potassium hexabromoniobate(IV) (K2NbBr6) (P21/c, no. 14) | HSE | maximum absolute local magnetic moment on Nb (atomic-sphere integration) 0.70 μB
HfCuGaAl (Pmmm, no. 47), In-for-Ga substitution, 1/8 substitution | r²SCAN | energy of substitution 0.78 eV
KZn(BH4)3 (R3) | r²SCAN | Raman shift of the strongest line 2493 cm^-1 | percentage share of the strongest Raman line in the spectrum's area 25 | Raman scattering efficiency of the most intense mode 150 ×10⁻⁹ per cm per sr | sum of the scattering efficiencies of all Raman lines 620 ×10⁻⁹ per cm per sr | average electronic contribution to the dielectric constant 2.25
Cs3LaBr6 (C2/c, no. 15) | r²SCAN+rVV10 | c-axis hole effective mass 3.0 m_0
Mn3Cr2Ge3O12 garnet | r²SCAN+U | E_above_hull 10 meV/atom | density 5.16 g/cm³; vs experiment: density = 5.197 g/cm³ (garnet, X-ray density)
Sc5AgZn4 (P4/mmm, no. 123) | r²SCAN | NN Sc–Zn separation 2.88 Å | NN Sc–Ag separation 2.95 Å
CuAlSeS (I212121), (011) surface, ending in Se over Al, from the bulk band edges | r²SCAN | surface EA 3.61 eV
Sr3Ag2Ge3 (Cmcm, no. 63) | r²SCAN | reflectance at 450 nm 43 % | reflectance at 550 nm 47 % | reflectance at 633 nm 44 % | reflectance at 650 nm 43 %
BaCuSeS (Cmce, no. 64) | r²SCAN | formation energy from the elements -1.26 eV/atom
LiScGe (P-62m, no. 189) | r²SCAN | N(E_F) 0.079 per eV per atom
Fe4CoGa (P4/mmm, no. 123) | r²SCAN | density 8.17 g/cm³
La5RhTe4 (I4/mmm) | r²SCAN+rVV10 | worst-axis ρ_0λ 87.8 ×10⁻¹⁶ Ω m²
Pt7Ge3Si (P-6m2, no. 187) | GAM | DOS near E_F (about ±0.4 eV) 0.399 states/eV per atom
ordered Mg0.4Cd0.2Zn0.4S (I-4m2, no. 119) | r²SCAN+U, scaled to measurement | Mn²⁺ emission energy (r2SCAN+U) 2.26 eV
CaYPd4Ga2 (P-6m2) | r²SCAN | EFG tensor eigenvalue V_zz for Ga 10.0 ×10²¹ V/m² | electric field gradient asymmetry η at the gallium nucleus 0.00 | modulus of the gallium nuclear quadrupole coupling e²Qq/h 41.4 MHz | frequency of the uppermost Ga NQR line 20.7 MHz
WC(11-20) [P-6m2]/Ca2GeO4(010) [Pnma] | r²SCAN+rVV10 | minimum atom–atom distance between film and substrate 2.06 Å | potential step due to the interface dipole 2.61 eV
VMo (Cmmm, no. 65) | r²SCAN | V 3d orbital occupancy per atom 3.9 | occupied V 3d band centre relative to E_F -1.49 eV | Mo 4d orbital occupancy per atom 5.3 | occupied Mo 4d band centre relative to E_F -2.39 eV
(NH4)3KSn4F12 (P1, no. 1) | HSEsol | magnetization M 0.00 Bohr magnetons per atom
Ba2Ta5O9 (P4/mmm) | r²SCAN | fraction of daylight transmitted by a 10-nm-thick film 55 % | hyperbolic bandwidth 0.55 eV | mean imaginary dielectric constant ε₂ due to interband transitions at wavelengths of 800 to 2500 nm 7.3
arsenic(III) sulfide (As2S3) (C2/m, no. 12) | r²SCAN+rVV10 | NN As–S separation 2.28 Å
L12 HfPt3 (Pm-3m, no. 221) | HSE | computed band gap 0.00 eV
PdPt3Zn4 (P4/mmm), on the lattice of PdAu3Zn4 | r²SCAN | DOS near E_F (about ±0.2 eV) 0.443 states/eV per atom
ZrTaV2Ge2 (P4mm, no. 99) | PET-OMat-S (machine-learned potential) | formation energy from the elements -0.53 eV/atom
ordered Hf0.5Ti0.5O2 (P1, no. 1), evaluated at temperature T = 600 K | r²SCAN | lattice thermal conductivity along the a axis within a single 100 nm grain 2.2 W/mK | b-axis κ_ph within one 100 nm crystallite 1.6 W/mK | c-axis lattice thermal conductivity of a single 100 nm grain 2.2 W/mK
baddeleyite (zirconium dioxide), Ti-for-Zr substitution neighboring a Sc-for-Zr substitution | r²SCAN | binding energy (positive = bound) for (Sc_Zr–Ti_Zr)^-1 from Sc_Zr^-1 + Ti_Zr^0 0.09 eV | binding energy (positive = bound) for (Sc_Zr–Ti_Zr)^-2 from Sc_Zr^-1 + Ti_Zr^-1 -0.16 eV
V2Al3 (P-1, no. 2) | optB88-vdW | DOS near E_F (about ±0.4 eV) 0.490 states/eV per atom
ordered CdS0.25Se0.25Te0.5 (I-4, no. 82) | r²SCAN | m_e* 0.10 m_0
MgPd6Cu5 (Cmmm, no. 65) | r²SCAN | NN Pd–Cu separation 2.56 Å | NN Mg–Pd separation 2.62 Å
Ti6CrSn2 (P-62m, no. 189) | r²SCAN | formation energy from the elements -0.22 eV/atom
Cd2ZnS3 (Imm2, no. 44), Ni-for-Zn substitution, at the chemical potential limit most favorable to the defect | r²SCAN with HSE06 band edges | E_f(q = +1, E_F = E_VBM) 0.12 eV | E_f(q = 0, E_F = E_VBM) 0.43 eV | E_f(q = -1, E_F = E_VBM) 2.64 eV
TiOs3Be8 (P3m1, no. 156) | r²SCAN | Drude plasma frequency 3.73 eV | root-mean-square Fermi velocity 3.76 ×10⁵ m/s | product of electrical resistivity ρ and carrier mean free path λ 14.1 ×10⁻¹⁶ Ω m² | lowest plasma frequency ω_p 2.91 eV | maximum Drude plasma frequency 4.08 eV | ρ × λ (best axis) 11.9 ×10⁻¹⁶ Ω m²
W5Cr3N8 (P3m1, no. 156) | HSE (remark: doubtful: the cell isn't fully relaxed) | DOS near E_F (about ±0.4 eV) 0.260 states/eV per atom | spin polarization near E_F 13.74 % | maximum atom-resolved spin moment 2.014 μB